{"compound": "tetragonal NbPt₂Be", "space_group": "No. 123", "method": "DFT (r2SCAN)", "E_above_hull [meV atom⁻¹]": 0.0, "E_coh per atom [eV per atom]": 6.18, "N(EF) [per eV per atom]": 0.38, "bare Sommerfeld coefficient [mJ/(mol K²)]": 3.60, "ρ [g/cm^3]": 14.92, "DFT+SOC formation energy [eV per atom]": -0.768}
{"compound": "tetragonal La₂Rh₄SnGe₃", "space_group": "No. 115", "method": "DFT (r2SCAN)", "E_above_hull [meV atom⁻¹]": 30, "E_coh per atom [eV per atom]": 5.35, "N(EF) [per eV per atom]": 0.56, "bare Sommerfeld coefficient [mJ/(mol K²)]": 13.2, "ρ [g/cm^3]": 8.82, "DFT+SOC formation energy [eV per atom]": -0.900}
{"compound": "hexagonal ZrAlB₄", "space_group": "No. 191", "method": "DFT (r2SCAN)", "E_above_hull [meV atom⁻¹]": 82, "E_coh per atom [eV per atom]": 6.16, "N(EF) [per eV per atom]": 0.19, "bare Sommerfeld coefficient [mJ/(mol K²)]": 2.64, "ρ [g/cm^3]": 4.76}
{"compound": "hexagonal Ni₃AlB", "space_group": "No. 194", "method": "DFT (r2SCAN)", "E_above_hull [meV atom⁻¹]": 101, "E_coh per atom [eV per atom]": 5.10, "N(EF) [per eV per atom]": 0.53, "bare Sommerfeld coefficient [mJ/(mol K²)]": 6.25, "ρ [g/cm^3]": 6.91}
{"compound": "orthorhombic NiZn₂", "space_group": "No. 63", "method": "DFT (r2SCAN)", "E_above_hull [meV atom⁻¹]": 31, "E_coh per atom [eV per atom]": 2.72, "N(EF) [per eV per atom]": 0.29, "bare Sommerfeld coefficient [mJ/(mol K²)]": 2.07, "ρ [g/cm^3]": 8.56}
{"compound": "hexagonal SrSc₅In₃", "space_group": "No. 193", "method": "DFT (r2SCAN)", "E_above_hull [meV atom⁻¹]": 108, "E_coh per atom [eV per atom]": 3.60, "N(EF) [per eV per atom]": 0.75, "bare Sommerfeld coefficient [mJ/(mol K²)]": 16.02, "ρ [g/cm^3]": 4.87}
{"compound": "monoclinic Ba₂UMg₂As₄", "space_group": "No. 12", "method": "r²SCAN+rVV10", "E_above_hull [meV atom⁻¹]": 14, "E_coh per atom [eV per atom]": 4.11, "N(EF) [per eV per atom]": 0.21, "bare Sommerfeld coefficient [mJ/(mol K²)]": 4.41, "ρ [g/cm^3]": 5.78, "DFT+SOC formation energy [eV per atom]": -1.183}
{"compound": "rhombohedral La₈Ir₃AuTe₄", "space_group": "No. 166", "method": "r²SCAN+rVV10", "E_above_hull [meV atom⁻¹]": 43, "E_coh per atom [eV per atom]": 5.70, "N(EF) [per eV per atom]": 0.75, "bare Sommerfeld coefficient [mJ/(mol K²)]": 28.2, "ρ [g/cm^3]": 8.15, "DFT+SOC formation energy [eV per atom]": -1.281}
{"compound": "monoclinic Ca₈InGa₂", "space_group": "No. 12", "method": "DFT (r2SCAN)", "E_above_hull [meV atom⁻¹]": 8, "E_coh per atom [eV per atom]": 2.62, "N(EF) [per eV per atom]": 0.27, "bare Sommerfeld coefficient [mJ/(mol K²)]": 7.2, "ρ [g/cm^3]": 2.73}
{"compound": "tetragonal V₅W₂Fe", "space_group": "No. 139", "method": "DFT (r2SCAN)", "E_above_hull [meV atom⁻¹]": 37, "E_coh per atom [eV per atom]": 5.54, "N(EF) [per eV per atom]": 0.71, "bare Sommerfeld coefficient [mJ/(mol K²)]": 13.28, "ρ [g/cm^3]": 10.26, "DFT+SOC formation energy [eV per atom]": -0.041}
{"compound": "orthorhombic Co₆Ni₅Rh", "space_group": "No. 65", "method": "DFT (r2SCAN)", "E_above_hull [meV atom⁻¹]": 22, "E_coh per atom [eV per atom]": 4.76, "N(EF) [per eV per atom]": 0.80, "bare Sommerfeld coefficient [mJ/(mol K²)]": 22.6, "ρ [g/cm^3]": 9.44}
{"compound": "tetragonal HfRh₅Al₄", "space_group": "No. 123", "method": "DFT (r2SCAN)", "E_above_hull [meV atom⁻¹]": 27, "E_coh per atom [eV per atom]": 5.90, "N(EF) [per eV per atom]": 0.23, "bare Sommerfeld coefficient [mJ/(mol K²)]": 5.5, "ρ [g/cm^3]": 9.51, "DFT+SOC formation energy [eV per atom]": -1.108}
{"compound": "cubic Mg₂Co₆C", "space_group": "No. 225", "method": "DFT (r2SCAN)", "E_above_hull [meV atom⁻¹]": 160, "E_coh per atom [eV per atom]": 4.22, "N(EF) [per eV per atom]": 0.57, "bare Sommerfeld coefficient [mJ/(mol K²)]": 12.15, "ρ [g/cm^3]": 6.79}
{"compound": "Ni2B", "space_group": "C2/m", "observed": "Ni2B (I4/mcm): density 8.03 g/cm³ (X-ray)", "method": "DFT (r2SCAN)", "E_above_hull [meV atom⁻¹]": 62, "E_coh per atom [eV per atom]": 5.39, "N(EF) [per eV per atom]": 0.43, "bare Sommerfeld coefficient [mJ/(mol K²)]": 3.06, "ρ [g/cm^3]": 8.00}
{"compound": "orthorhombic Mg₄AgGa₃", "space_group": "No. 51", "method": "DFT (r2SCAN)", "E_above_hull [meV atom⁻¹]": 47, "E_coh per atom [eV per atom]": 2.41, "N(EF) [per eV per atom]": 0.29, "bare Sommerfeld coefficient [mJ/(mol K²)]": 5.52, "ρ [g/cm^3]": 4.67}
{"compound": "tetragonal Sr₂MgPt₄Sn₃", "space_group": "No. 115", "method": "DFT (r2SCAN)", "E_above_hull [meV atom⁻¹]": 26, "E_coh per atom [eV per atom]": 4.65, "N(EF) [per eV per atom]": 0.51, "bare Sommerfeld coefficient [mJ/(mol K²)]": 11.9, "ρ [g/cm^3]": 9.71, "DFT+SOC formation energy [eV per atom]": -0.835}
{"compound": "Sc2MgS", "space_group": "R-3m", "method": "DFT (r2SCAN)", "E_above_hull [meV atom⁻¹]": 37, "E_coh per atom [eV per atom]": 4.22, "N(EF) [per eV per atom]": 0.70, "bare Sommerfeld coefficient [mJ/(mol K²)]": 6.60, "ρ [g/cm^3]": 2.82}
{"compound": "orthorhombic Mg₃Ti₃In₂", "space_group": "No. 38", "method": "DFT (r2SCAN)", "E_above_hull [meV atom⁻¹]": 48, "E_coh per atom [eV per atom]": 3.11, "N(EF) [per eV per atom]": 0.37, "bare Sommerfeld coefficient [mJ/(mol K²)]": 6.96, "ρ [g/cm^3]": 4.67}
{"compound": "Ca2Eu2BiAsO", "space_group": "I4mm", "method": "r²SCAN+rVV10", "E_above_hull [meV atom⁻¹]": 11, "E_coh per atom [eV per atom]": 4.39, "N(EF) [per eV per atom]": 0.08, "bare Sommerfeld coefficient [mJ/(mol K²)]": 1.26, "ρ [g/cm^3]": 6.35, "DFT+SOC formation energy [eV per atom]": -1.858}
{"compound": "cubic LaMgFe₄", "space_group": "No. 216", "method": "DFT (r2SCAN)", "E_above_hull [meV atom⁻¹]": 224, "E_coh per atom [eV per atom]": 3.87, "N(EF) [per eV per atom]": 0.55, "bare Sommerfeld coefficient [mJ/(mol K²)]": 7.74, "ρ [g/cm^3]": 6.58}
{"compound": "monoclinic La₈Ru₂In", "space_group": "No. 12", "method": "DFT (r2SCAN)", "E_above_hull [meV atom⁻¹]": 103, "E_coh per atom [eV per atom]": 4.47, "N(EF) [per eV per atom]": 0.97, "bare Sommerfeld coefficient [mJ/(mol K²)]": 25.2, "ρ [g/cm^3]": 6.79}
{"compound": "tetragonal CaRhSn", "space_group": "No. 129", "method": "DFT (r2SCAN)", "E_above_hull [meV atom⁻¹]": 18, "E_coh per atom [eV per atom]": 4.33, "N(EF) [per eV per atom]": 0.59, "bare Sommerfeld coefficient [mJ/(mol K²)]": 4.17, "ρ [g/cm^3]": 6.24, "DFT+SOC formation energy [eV per atom]": -0.731}
{"compound": "tetragonal MgZr₄Zn₃", "space_group": "No. 123", "method": "DFT (r2SCAN)", "E_above_hull [meV atom⁻¹]": 49, "E_coh per atom [eV per atom]": 3.81, "N(EF) [per eV per atom]": 0.23, "bare Sommerfeld coefficient [mJ/(mol K²)]": 4.40, "ρ [g/cm^3]": 6.36}
{"compound": "hexagonal Ca₅Pb₃", "space_group": "No. 193", "method": "DFT (r2SCAN)", "E_above_hull [meV atom⁻¹]": 25, "E_coh per atom [eV per atom]": 3.04, "N(EF) [per eV per atom]": 0.73, "bare Sommerfeld coefficient [mJ/(mol K²)]": 13.76, "ρ [g/cm^3]": 5.15, "DFT+SOC formation energy [eV per atom]": -0.712}
{"compound": "cubic Ti₃CuAl₂C", "space_group": "No. 227", "method": "DFT (r2SCAN)", "E_above_hull [meV atom⁻¹]": 0.0, "E_coh per atom [eV per atom]": 5.32, "N(EF) [per eV per atom]": 0.46, "bare Sommerfeld coefficient [mJ/(mol K²)]": 7.63, "ρ [g/cm^3]": 4.78}
{"compound": "trigonal CePaVO₆", "space_group": "No. 163", "method": "DFT (r2SCAN)", "E_above_hull [meV atom⁻¹]": 156, "E_coh per atom [eV per atom]": 6.94, "N(EF) [per eV per atom]": 0.97, "bare Sommerfeld coefficient [mJ/(mol K²)]": 20.61, "ρ [g/cm^3]": 6.76, "DFT+SOC formation energy [eV per atom]": -3.387}
{"compound": "V3MoS6", "space_group": "P6322", "method": "DFT (r2SCAN)", "E_above_hull [meV atom⁻¹]": 183, "E_coh per atom [eV per atom]": 4.76, "N(EF) [per eV per atom]": 0.03, "bare Sommerfeld coefficient [mJ/(mol K²)]": 0.7, "ρ [g/cm^3]": 4.52}
{"compound": "tetragonal Zr₅Zn₃", "space_group": "No. 123", "method": "DFT (r2SCAN)", "E_above_hull [meV atom⁻¹]": 13, "E_coh per atom [eV per atom]": 4.34, "N(EF) [per eV per atom]": 0.78, "bare Sommerfeld coefficient [mJ/(mol K²)]": 14.72, "ρ [g/cm^3]": 6.81}
{"compound": "CaLaAgSi3", "space_group": "Fmmm", "method": "DFT (r2SCAN)", "E_above_hull [meV atom⁻¹]": 0.0, "E_coh per atom [eV per atom]": 4.45, "N(EF) [per eV per atom]": 0.41, "bare Sommerfeld coefficient [mJ/(mol K²)]": 5.82, "ρ [g/cm^3]": 4.65}
{"compound": "hexagonal Na₅V₃F₁₂", "space_group": "No. 189", "method": "r²SCAN+U", "E_above_hull [meV atom⁻¹]": 13, "N(EF) [per eV per atom]": 0.29, "bare Sommerfeld coefficient [mJ/(mol K²)]": 13.8, "ρ [g/cm^3]": 3.36}
{"compound": "tetragonal TiRhAu₂", "space_group": "No. 129", "method": "DFT (r2SCAN)", "E_above_hull [meV atom⁻¹]": 0.0, "E_coh per atom [eV per atom]": 4.74, "N(EF) [per eV per atom]": 0.62, "bare Sommerfeld coefficient [mJ/(mol K²)]": 5.88, "ρ [g/cm^3]": 14.16, "DFT+SOC formation energy [eV per atom]": -0.521}
{"compound": "Ta2V11", "space_group": "R-3m", "method": "DFT (r2SCAN)", "E_above_hull [meV atom⁻¹]": 63, "E_coh per atom [eV per atom]": 5.18, "N(EF) [per eV per atom]": 0.85, "bare Sommerfeld coefficient [mJ/(mol K²)]": 26.1, "ρ [g/cm^3]": 8.12, "DFT+SOC formation energy [eV per atom]": -0.002}